InNiKCl₆ in #149 / r2SCAN+U+rVV10 / energy above hull 12 meV/atom / density 2.94 g/cm³
AgZnPd₆Fe₄ in #139 / AM05 (remark: doubtful: it includes the strain energy of another functional's geometry) / formation energy -0.12 eV per atom
MnSrSi₄O₁₀ in #130 / r2SCAN+U / mean Bader basin volume (Sr) 17.1 Å³ / mean Bader basin volume (Mn) 14.7 Å³ / mean Bader basin volume (Si) 2.8 Å³ / mean Bader basin volume (O) 17.6 Å³
GaScMnS₄ in #62 / DFT-r2SCAN / electron effective mass 0.99 electron masses
SnCuTi₂ in #123 / PBEsol+DMFT / largest lasting moment of a d shell in the paramagnet 0.429 μB / largest instantaneous moment of a d shell 1.704 μB / mass enhancement of the quasiparticles 1.440
InPt₂Ba₂ in #71 / DFT-r2SCAN / quadrupole coupling size (In) 190 MHz / highest NQR line (In) 31.0 MHz
WSnBaO₆ in #149, on the lattice of BaPtWO6 / DFT-PBEsol / lowest optical phonon at the zone centre (negative if imaginary) 76.03 cm⁻¹ / mean electronic relative permittivity 4.143 / long-wavelength refractive index (mean over directions) 2.035 / birefringence (extraordinary less ordinary index) -0.252
La6ZnCuAl6Si4 in P-62m / PET-MAD-S 1.6 (machine-learned potential) / shear modulus (Hill average) 22.73 GPa / Young's modulus (Hill average) 61.06 GPa / elastic constant C11 73.43 GPa / elastic constant C12 55.49 GPa / elastic constant C13 55.22 GPa / elastic constant C33 119.0 GPa
ThSbTe in P4/nmm / DFT-r2SCAN / formation energy -1.22 eV per atom
BaGe₂P₂ in #105, vacancy on the Ge sublattice (V_{Ge}), site 4e at 0.17 0.5 0.62 / DD-RSH-CAM / transition level below conduction band (+2/+1) 0.90 eV / transition level above valence band (+1/0) 0.36 eV / transition level below conduction band (+1/0) 0.87 eV
C₅H₈LiNO₄ in #1 / r2SCAN+rVV10 (remark: without LO-TO splitting) / highest zone-center phonon 3223 cm⁻¹
InPt₃Ca₃ in #63 / DFT-r2SCAN / interband ε2 (0.5 eV) 63 / interband ε2 (0.75 eV) 41 / interband ε2 (1 eV) 35 / interband ε2 (1.25 eV) 23 / interband ε2 (1.5 eV) 14 / interband ε2 (2 eV) 10